Computed values

VRh3 on an AlGaN2(0001) substrate was studied in r2SCAN with HSE06 band edges (remark: this method failed its lab check), where its Schottky barrier height for electrons equals 2.51 eV and its Schottky barrier height for holes equals 1.68 eV.